AuYBaTe$_{2}$Se (space group Cmcm, orthorhombic), holes | r2SCAN + spin-orbit coupling (remark: The undoped crystal's own electrons and holes change the coefficient by 10 μV/K or more up to 10¹⁸ per cm³ at 900 K, and the second set's often at heavier doping and lower temperature too. Those values hang on the gap, and on giving electrons and holes the same relaxation time. r2SCAN usually makes a gap too narrow. HSE06 gives these bands a gap of 1.18 eV) | maximum power factor divided by relaxation time at 300 K with a Seebeck coefficient magnitude of at least 100 μV/K: 2.6 ×10¹⁰ W/(m K² s) | maximum power factor divided by relaxation time at 600 K with a Seebeck coefficient magnitude of at least 100 μV/K: 9.0 ×10¹⁰ W/(m K² s)
stannite CuZn2InS4 (space group I-42m), holes | HSE06 + spin-orbit coupling | maximum power factor divided by relaxation time at 300 K with a Seebeck coefficient magnitude of at least 100 μV/K: 17 ×10¹⁰ W/(m K² s)
CaCuAs (space group P63/mmc), electrons | r2SCAN + spin-orbit coupling (remark: The undoped crystal's own electrons and holes change the coefficient by 10 μV/K or more up to 10¹⁹ per cm³ at 300 K, up to 10²⁰ at 600 K and up to 10²⁰ at 900 K, and the second set's often at heavier doping and lower temperature too. Those values, of which some even have their sign reversed, hang on the gap, and on giving electrons and holes the same relaxation time. r2SCAN usually makes a gap too narrow. HSE06 gives these bands a gap of 0.48 eV) | largest ratio of power factor to scattering time at 300 K: 26 ×10¹⁰ W/(m K² s) | largest ratio of power factor to scattering time at 600 K: 81 ×10¹⁰ W/(m K² s) | largest ratio of power factor to scattering time at 900 K: 120 ×10¹⁰ W/(m K² s)
LaP2 (space group Cc), electrons | r2SCAN + spin-orbit coupling (remark: The undoped crystal's own electrons and holes change the coefficient by 10 μV/K or more up to 10¹⁸ per cm³ at 900 K, and the second set's often at heavier doping and lower temperature too. Those values hang on the gap, and on giving electrons and holes the same relaxation time. r2SCAN usually makes a gap too narrow. HSE06 gives these bands a gap of 1.02 eV) | largest ratio of power factor to scattering time at 300 K: 3.5 ×10¹⁰ W/(m K² s) | largest ratio of power factor to scattering time at 600 K: 10 ×10¹⁰ W/(m K² s) | largest ratio of power factor to scattering time at 900 K: 17 ×10¹⁰ W/(m K² s)
Al$_{2}$MgTe$_{3}$Se (space group P1, triclinic), holes | HSE06 + spin-orbit coupling | largest ratio of power factor to scattering time at 300 K: 13 ×10¹⁰ W/(m K² s) | largest ratio of power factor to scattering time at 600 K: 30 ×10¹⁰ W/(m K² s) | largest ratio of power factor to scattering time at 900 K: 38 ×10¹⁰ W/(m K² s)
skippenite (Bi2TeSe2) (space group R-3m), electrons | r2SCAN + spin-orbit coupling (remark: The undoped crystal's own electrons and holes change the coefficient by 10 μV/K or more up to 10¹⁸ per cm³ at 300 K, up to 10¹⁹ at 600 K and up to 10²⁰ at 900 K, and the second set's often at heavier doping and lower temperature too. Those values hang on the gap, and on giving electrons and holes the same relaxation time. r2SCAN usually makes a gap too narrow. HSE06 gives these bands a gap of 0.19 eV) | maximum power factor divided by relaxation time at 300 K with a Seebeck coefficient magnitude of at least 100 μV/K: 1.7 ×10¹⁰ W/(m K² s) | maximum power factor divided by relaxation time at 600 K with a Seebeck coefficient magnitude of at least 100 μV/K: 6.3 ×10¹⁰ W/(m K² s) | maximum power factor divided by relaxation time at 900 K with a Seebeck coefficient magnitude of at least 100 μV/K: 14 ×10¹⁰ W/(m K² s)
Ge$_{4}$Te$_{3}$Se (space group R3m, rhombohedral), electrons | r2SCAN + spin-orbit coupling (remark: The undoped crystal's own electrons and holes change the coefficient by 10 μV/K or more up to 10¹⁸ per cm³ at 300 K, up to 10¹⁹ at 600 K and up to 10²⁰ at 900 K, and the second set's often at heavier doping and lower temperature too. Those values, of which some even have their sign reversed, hang on the gap, and on giving electrons and holes the same relaxation time. r2SCAN usually makes a gap too narrow. HSE06 gives these bands a gap of 0.42 eV) | maximum power factor divided by relaxation time at 300 K with a Seebeck coefficient magnitude of at least 100 μV/K: 4.6 ×10¹⁰ W/(m K² s) | maximum power factor divided by relaxation time at 600 K with a Seebeck coefficient magnitude of at least 100 μV/K: 13 ×10¹⁰ W/(m K² s)
SmTlS$_{2}$ (space group R-3m, rhombohedral), electrons | HSE06 hybrid DFT | largest ratio of power factor to scattering time at 300 K: 28 ×10¹⁰ W/(m K² s) | largest ratio of power factor to scattering time at 600 K: 67 ×10¹⁰ W/(m K² s) | largest ratio of power factor to scattering time at 900 K: 110 ×10¹⁰ W/(m K² s)